DFT results

Calculations on BaRuI6 in P-1 with r2SCAN yield a unit cell volume (Z = 8) of 3072 Å³.

Calculations on Ru2RhNi2Ga5 in R-3m with PET-OMat-S (machine-learned potential) yield a cell volume (hexagonal axes) of 400.9 Å³ and a number of formula units Z of 3.

Calculations on BaCa8AsP5 in P1 with PBEsol yield a unit cell volume (Z = 1) of 411.3 Å³.

Calculations on TbTl3 in Pm-3m with PET-OMat-S (machine-learned potential) (remark: not the ground state) yield a cell volume (4 atoms) of 109.2 Å³.